DFT results

Crystal & Symmetry & Theory & Resistivity times mean free path along worst axis [×10⁻¹⁶ Ω m²] & Spin polarisation of current [%] \\
\hline
tetragonal Co$_{3}$FeN$_{4}$ & I$\bar{4}$2m, #121 & r2SCAN & 13.8 & 43 \\